Y2ScH3Te3 in #189 (gap: G0W0, wavelength: 480, thickness: 500) was studied in r2SCAN+rVV10 with independent particles and G0W0's gap, where its polarization anisotropy of the absorption onset equals 0.53 eV, its optical absorption coefficient α at 480 nm equals 6.64 per μm, its photovoltaic efficiency limit for an absorber thickness of 500 nm equals 17.9 % and its independent-particle electronic dielectric constant equals 9.47.
CuNbO3 in #12 (gap: HSE06, wavelength: 589, thickness: 500) was studied in r2SCAN with independent particles and HSE06's gap, where its polarization anisotropy of the absorption onset equals 0.03 eV, its optical absorption coefficient α at 589 nm equals 0.00 per μm, its photovoltaic efficiency limit for an absorber thickness of 500 nm equals 14.8 % and its independent-particle electronic dielectric constant equals 5.41.
Within PBEsol with independent particles and HSE06's gap, YScS3 in Cmcm (gap: HSE06, wavelength: 589, thickness: 500) is found to have a polarization anisotropy of the absorption onset of 0.05 eV, an optical absorption coefficient α at 589 nm of 0.16 per μm, a photovoltaic efficiency limit for an absorber thickness of 500 nm of 7.8 % and an independent-particle electronic dielectric constant of 8.11.
ordered Na2.5Li0.5Sb in #187 (gap: HSE06, wavelength: 808, thickness: 500) was studied in r2SCAN with independent particles and HSE06's gap, where its polarization anisotropy of the absorption onset equals 0.37 eV, its optical absorption coefficient α at 808 nm equals 2.03 per μm, its photovoltaic efficiency limit for an absorber thickness of 500 nm equals 29.1 % and its independent-particle electronic dielectric constant equals 7.32.
RbNaCu6S4 in #2 (gap: HSE06, wavelength: 589, thickness: 500) was studied in r2SCAN with independent particles and HSE06's gap, where its polarization anisotropy of the absorption onset equals 0.43 eV, its optical absorption coefficient α at 589 nm equals 2.10 per μm, its photovoltaic efficiency limit for an absorber thickness of 500 nm equals 26.9 % and its independent-particle electronic dielectric constant equals 6.93.
Within r2SCAN+rVV10 with independent particles and HSE06's gap, KAuS2 in #12 (gap: HSE06, wavelength: 450, thickness: 500) is found to have a polarization anisotropy of the absorption onset of 2.34 eV, an optical absorption coefficient α at 450 nm of 1.63 per μm, a photovoltaic efficiency limit for an absorber thickness of 500 nm of 6.7 % and an independent-particle electronic dielectric constant of 5.75.
Cs4ZrTe3Se in #62 (gap: HSE06, wavelength: 589, thickness: 500) was studied in r2SCAN+rVV10 with independent particles and HSE06's gap, where its polarization anisotropy of the absorption onset equals 0.11 eV, its optical absorption coefficient α at 589 nm equals 0.00 per μm, its photovoltaic efficiency limit for an absorber thickness of 500 nm equals 3.4 %, its independent-particle electronic dielectric constant equals 4.38 and its Abbe no. equals 7.5.
Sr2BN2Cl in #62 (gap: G0W0, wavelength: 589, thickness: 500) was studied in r2SCAN+rVV10 with independent particles and G0W0's gap, where its polarization anisotropy of the absorption onset equals 0.31 eV, its optical absorption coefficient α at 589 nm equals 0.00 per μm, its independent-particle electronic dielectric constant equals 3.24 and its Abbe no. equals 38.8.
Within r2SCAN with independent particles and HSE06's gap, ZnHfN2 in #156 (gap: HSE06, wavelength: 589, thickness: 500) is found to have a polarization anisotropy of the absorption onset of 0.48 eV, an optical absorption coefficient α at 589 nm of 0.00 per μm, an independent-particle electronic dielectric constant of 6.80 and an Abbe no. of 17.2.
In3SnPS3 in P3m1 was studied in r2SCAN with independent particles and HSE06's gap, where its polarization anisotropy of the absorption onset equals 0.71 eV.
Within r2SCAN with independent particles and HSE06's gap, LiGe2N3 in #36 (gap: HSE06, wavelength: 589, thickness: 500) is found to have a polarization anisotropy of the absorption onset of 1.03 eV, an optical absorption coefficient α at 589 nm of 0.00 per μm, a photovoltaic efficiency limit for an absorber thickness of 500 nm of 5.9 % and an independent-particle electronic dielectric constant of 4.68.
Within r2SCAN+rVV10 with independent particles and G0W0's gap, RbNaTiO3 in #15 (gap: G0W0, wavelength: 589, thickness: 500) is found to have a polarization anisotropy of the absorption onset of 0.64 eV, an optical absorption coefficient α at 589 nm of 0.00 per μm, an independent-particle electronic dielectric constant of 3.09 and an Abbe no. of 47.7.
Ca(OH)F in #198 (gap: HSE06, wavelength: 193, thickness: 500) was studied in r2SCAN with independent particles and HSE06's gap, where its polarization anisotropy of the absorption onset equals 0.00 eV, its optical absorption coefficient α at 193 nm equals 0.00 per μm, its independent-particle electronic dielectric constant equals 2.36 and its Abbe no. equals 76.1.